First-principles data

[r2SCAN+U] LaV0.875Ti0.125O3 (Pnma), random alloy: site-averaged size of the atomic-sphere spin moment on vanadium = 1.58 Bohr magnetons
[r2SCAN meta-GGA] Co21GaCrB6 (Fm-3m, no. 225), substitutionally disordered alloy: site-averaged size of the atomic-sphere spin moment on cobalt = 1.41 Bohr magnetons, site-averaged size of the atomic-sphere spin moment on chromium = 2.44 Bohr magnetons, site-averaged size of the atomic-sphere spin moment on boron = 0.08 Bohr magnetons
[r2SCAN+rVV10] Cr0.083Sb1.917S3 (Pnma, no. 62), substitutionally disordered alloy: site-averaged size of the atomic-sphere spin moment on chromium = 2.74 Bohr magnetons
[r2SCAN meta-GGA] Ti0.75Cr0.25N (Fm-3m, no. 225), substitutionally disordered alloy: site-averaged size of the atomic-sphere spin moment on chromium = 2.24 Bohr magnetons, site-averaged size of the atomic-sphere spin moment on titanium = 0.07 Bohr magnetons